When O3SrTa (P4/mbm, tetragonal) is calculated with MACE-MPA-0 (machine-learned potential), the incompressibility is 170 GPa. We ran derived from G0W0 from HSE06 on chalcopyrite As2BeSi and found that its band gap increase from HSE06 to G0W0 is 0.41 eV. When GeO12SnW2Zn2 (P-3, trigonal) is calculated with HSE06, the calculated band gap E_g is 3.84 eV. We ran r2SCAN on Co2Si7Y3 (Cmmm, orthorhombic) and found that its imaginary part of the dielectric constant due to interband transitions at 3 eV is 18 and its imaginary part of the dielectric constant due to interband transitions at 5 eV is 10. When Ca5MgSe6 (C2/m, monoclinic) is calculated with r2SCAN + spin-orbit coupling, the energy separation between the VBM and the split-off band is 0.40 eV, the magnitude of the valence-band spin splitting is 0.00 meV, the spin-splitting coefficient α_VB is 0.00 eV Å, the spin-orbit-induced spin splitting in the conduction band is 0.00 meV and the linear spin-splitting coefficient of the conduction band is 0.00 eV Å. When the (010) surface of HfSb (Cmcm, orthorhombic) is calculated with the study of adsorption in HSE06 (starting from r2SCAN's structures), the H adsorption energy (HSE06) is -1.18 eV. We ran r2SCAN+rVV10 on tetragonal HgCdTe2(100) [zincblende (110)] on top of orthorhombic InI(010) and found that its separation work is 0.24 J/m², its shortest film–substrate distance is 2.96 Å and its dipole potential step across the interface is 0.49 eV. We ran r2SCAN on BaLaCuCmO5 (Cmmm, orthorhombic) and found that its total magnetic moment is 0.00 μB per formula unit. We ran r2SCAN shifted to the HSE06 gap + spin-orbit coupling on BaSrCdBiAs (Cmc21) and found that its refractive index in the long-wavelength limit is 3.43, its high-frequency relative permittivity is 11.7, its n(589 nm) is 3.95, its Δn(λ → ∞) is 0.207, its birefringence at 589 nm is 0.322 and its optical absorption edge at 1 μm⁻¹ (direct transitions only) is 0.60 eV. We ran r2SCAN on Ba2O6TeZn (Fm-3m, cubic) and found that its hole polaron binding energy (Fröhlich model) is 228 meV and its electron polaron binding energy (Fröhlich model) is 77 meV. When AlBi2Ga2P (I-4m2, tetragonal) is calculated with PBEsol, the density of states N(E) averaged over approximately E_F ± 0.2 eV is 0.061 states/eV per atom, the Hill shear modulus is 25.48 GPa, the VRH-averaged elastic modulus E is 65.60 GPa, the c11 is 87.96 GPa, the c12 is 27.37 GPa and the c13 is 38.27 GPa. When Fe2O7V2 (C2/m, monoclinic) is calculated with r2SCAN+U, the spacing between the uppermost valence band and the next one of like spin is 0.29 eV.